At the r2SCAN with spin–orbit coupling level, free carriers (electrons) in Sn2Sb2Te5 [P-3m1, no. 164] (remark: The undoped crystal's own electrons and holes change the coefficient by 10 μV/K or more up to 10¹⁸ per cm³ at 300 K, up to 10¹⁹ at 600 K and up to 10²⁰ at 900 K, and the second set's often at heavier doping and lower temperature too. Those values, of which some even have their sign reversed, hang on the gap, and on giving electrons and holes the same relaxation time. r2SCAN usually makes a gap too narrow. HSE06 gives these bands a gap of 0.15 eV) shows a thermoelectric power at 900 K and a carrier density of 1e+18 cm⁻³ of 126 μV K⁻¹. According to r2SCAN+U, FeSn(PO4)2 [P21/m, no. 11] has a Fe spin moment magnitude (with SOC) of 3.39 μB.